At the r²SCAN+rVV10 level, the (103) GaInMgSe4 surface (I-4, tetragonal) shows a surface energy of 0.68 J/m2.
At the HSE06 level, the (110) La3SbO7 surface (Cmcm, orthorhombic) (top layer a half-occupied layer of O, then O, from the bulk band edges) shows a surface ionization energy of 6.34 eV.